Simulation summary

- GaPtMn [F-43m]: r²SCAN (remark: not the ground state) unit cell volume 213.9 Å³, number of atoms in the cell 12, volume per atom 17.83 Å³
- Fe$_{3}$Ac [P2$_{1}$/m]: r²SCAN unit cell volume 153.9 Å³, number of atoms in the cell 8, volume per atom 19.24 Å³
- BaCaAg2Si2 [Pmm2]: RPBE (remark: doubtful: it relaxed to a cell whose proportions differ from the given one's by over 8%) unit cell volume 158.3 Å³, number of formula units Z 1
- Cd$_{6}$BeSeTe$_{6}$ [R3m]: PBEsol unit cell volume (hexagonal axes, 42 atoms) 1332 Å³
- AgCu$_{2}$Co$_{2}$La [Cmmm]: r²SCAN unit cell volume 194.4 Å³, number of atoms in the cell 12
- Mg$_{2}$BaO$_{3}$ [Immm]: r²SCAN unit cell volume (Z = 2) 158.1 Å³
- Cs$_{2}$SiF$_{6}$ (cesium silicofluoride) [Fm-3m]: LDA unit cell volume 591.1 Å³, number of atoms in the cell 36
- AlAuS$_{2}$ [P4$_{2}$/m]: LDA (remark: doubtful: it relaxed to a cell whose proportions differ from the given one's by over 8%) unit cell volume 180.7 Å³, number of atoms in the cell 8, volume per atom 22.58 Å³